Calculated properties

Q: What does DFT (r2SCAN) give for orthorhombic MgGa (Pmma, #51)?
A: The Ga 4s electron count per atom (filled states) is 1.5, the centroid of the occupied Ga 4s PDOS (EF = 0) is -5.98 eV, the Ga 4p electron count per atom (filled states) is 2.8 and the centroid of the occupied Ga 4p PDOS (EF = 0) is -3.13 eV.

Q: What does r²SCAN+rVV10 give for monoclinic Cs6Au3HBr2 (C2/m, #12)?
A: The Cs 5p electron count per atom (filled states) is 6.0, the centre of gravity of the occupied Cs 5p states with respect to the top of the valence band is -8.07 eV, the Au 5d electron count per atom (filled states) is 10, the centre of gravity of the occupied Au 5d states with respect to the top of the valence band is -1.78 eV, the H 1s electron count per atom (filled states) is 1.6 and the centre of gravity of the occupied H 1s states with respect to the top of the valence band is -0.10 eV.

Task: estimate the DFT (r2SCAN) result for monoclinic BaSr2OsO6(O2) (P2/m, #10).
Answer: Ba 5p electron count per atom (filled states) 5.9, centre of gravity of the occupied Ba 5p states with respect to the top of the valence band -11.32 eV, Os 5d electron count per atom (filled states) 4.6, centre of gravity of the occupied Os 5d states with respect to the top of the valence band -6.45 eV, O 2p electron count per atom (filled states) 4.8 and centre of gravity of the occupied O 2p states with respect to the top of the valence band -3.03 eV

Q: What does DFT (r2SCAN) give for monoclinic La4Pd2Sn5 (C2/m, #12)?
A: The La 5d electron count per atom (filled states) is 2.1, the centroid of the occupied La 5d PDOS (EF = 0) is -1.98 eV, the La 4f electron count per atom (filled states) is 0.1, the centroid of the occupied La 4f PDOS (EF = 0) is -1.45 eV, the Pd 4d electron count per atom (filled states) is 9.3 and the centroid of the occupied Pd 4d PDOS (EF = 0) is -3.31 eV.

Q: What does r²SCAN+rVV10 give for triclinic RbRuH2Cl8 (P-1, #2)?
A: The Rb 4p electron count per atom (filled states) is 6.0, the centre of gravity of the occupied Rb 4p states with respect to the top of the valence band is -8.65 eV, the Ru 4d electron count per atom (filled states) is 6.0, the centre of gravity of the occupied Ru 4d states with respect to the top of the valence band is -3.58 eV, the H 1s electron count per atom (filled states) is 0.4 and the centre of gravity of the occupied H 1s states with respect to the top of the valence band is -5.11 eV.

Q: What does DFT (r2SCAN) give for tetragonal ThOs2Ge2 (I4/mmm, #139)?
A: The Th 6d electron count per atom (filled states) is 2.7, the centroid of the occupied Th 6d PDOS (EF = 0) is -2.98 eV, the Th 5f electron count per atom (filled states) is 0.6, the centroid of the occupied Th 5f PDOS (EF = 0) is -1.93 eV, the Os 5d electron count per atom (filled states) is 7.2 and the centroid of the occupied Os 5d PDOS (EF = 0) is -2.58 eV.

Q: What does r²SCAN+rVV10 give for monoclinic C6H5Cu2N5 (P2_1/c, #14)?
A: The H 1s electron count per atom (filled states) is 0.5 and the centre of gravity of the occupied H 1s states with respect to the top of the valence band is -7.58 eV.

Q: What does DFT (r2SCAN) give for orthorhombic Ca4PtAu3 (Pmm2, #25)?
A: The Pt 5d electron count per atom (filled states) is 9.5, the centroid of the occupied Pt 5d PDOS (EF = 0) is -2.66 eV, the Au 5d electron count per atom (filled states) is 9.8 and the centroid of the occupied Au 5d PDOS (EF = 0) is -4.89 eV.

Task: estimate the r²SCAN+rVV10 result for rhombohedral Ac2RhCl (R-3m, #166).
Answer: Ac 6d electron count per atom (filled states) 1.9, centroid of the occupied Ac 6d PDOS (EF = 0) -2.41 eV, Ac 5f electron count per atom (filled states) 0.3, centroid of the occupied Ac 5f PDOS (EF = 0) -2.79 eV, Rh 4d electron count per atom (filled states) 8.3 and centroid of the occupied Rh 4d PDOS (EF = 0) -2.71 eV

Task: estimate the r²SCAN+rVV10 result for C5H11Cl3GaN (P-1).
Answer: Ga 4p electron count per atom (filled states) 0.9, centre of gravity of the occupied Ga 4p states with respect to the top of the valence band -2.26 eV, C 2p electron count per atom (filled states) 3.1, centre of gravity of the occupied C 2p states with respect to the top of the valence band -3.20 eV, Cl 3p electron count per atom (filled states) 5.4 and centre of gravity of the occupied Cl 3p states with respect to the top of the valence band -1.07 eV

Task: estimate the DFT (r2SCAN) result for trigonal Rb3GdSb2O6 (P-3m1, #164).
Answer: Sb 5s electron count per atom (filled states) 1.3, centre of gravity of the occupied Sb 5s states with respect to the top of the valence band -6.51 eV, Sb 5p electron count per atom (filled states) 1.8, centre of gravity of the occupied Sb 5p states with respect to the top of the valence band -3.15 eV, O 2p electron count per atom (filled states) 5.1 and centre of gravity of the occupied O 2p states with respect to the top of the valence band -2.15 eV

Task: estimate the r²SCAN+U result for CaCu(CO3)2 (P-1).
Answer: Cu 3d electron count per atom (filled states) 9.2, centre of gravity of the occupied Cu 3d states with respect to the top of the valence band -3.33 eV, C 2p electron count per atom (filled states) 1.4, centre of gravity of the occupied C 2p states with respect to the top of the valence band -6.38 eV, O 2p electron count per atom (filled states) 4.9 and centre of gravity of the occupied O 2p states with respect to the top of the valence band -3.54 eV

Task: estimate the r²SCAN+U result for buetschliite-type K2Mn(SeO3)2.
Answer: K 3p electron count per atom (filled states) 6.0, centre of gravity of the occupied K 3p states with respect to the top of the valence band -12.93 eV, Mn 3d electron count per atom (filled states) 5.2, centre of gravity of the occupied Mn 3d states with respect to the top of the valence band -2.32 eV, Se 4p electron count per atom (filled states) 2.1 and centre of gravity of the occupied Se 4p states with respect to the top of the valence band -5.76 eV

Q: What does r²SCAN+rVV10 give for triclinic C14H13N3O7 (P-1, #2)?
A: The C 2p electron count per atom (filled states) is 2.7, the centre of gravity of the occupied C 2p states with respect to the top of the valence band is -4.57 eV, the H 1s electron count per atom (filled states) is 0.6, the centre of gravity of the occupied H 1s states with respect to the top of the valence band is -5.81 eV, the O 2p electron count per atom (filled states) is 4.5 and the centre of gravity of the occupied O 2p states with respect to the top of the valence band is -3.55 eV.

Q: What does r²SCAN+U give for tetragonal Ba2LuCu3O6 (P4/mmm, #123)?
A: The Ba 5p electron count per atom (filled states) is 5.9, the centre of gravity of the occupied Ba 5p states with respect to the top of the valence band is -11.44 eV, the Lu 5d electron count per atom (filled states) is 1.2, the centre of gravity of the occupied Lu 5d states with respect to the top of the valence band is -3.82 eV, the Lu 4f electron count per atom (filled states) is 14 and the centre of gravity of the occupied Lu 4f states with respect to the top of the valence band is -3.03 eV.

Q: What does DFT (r2SCAN) give for Al2O3 (P1)?
A: The Al 3p electron count per atom (filled states) is 0.7, the centre of gravity of the occupied Al 3p states with respect to the top of the valence band is -4.26 eV, the O 2p electron count per atom (filled states) is 5.2 and the centre of gravity of the occupied O 2p states with respect to the top of the valence band is -3.15 eV.